Simulation summary

Formula  Space group  Method  V/N [A^3/atom]
Hf4Ta2O13  P-1  HSE06  10.6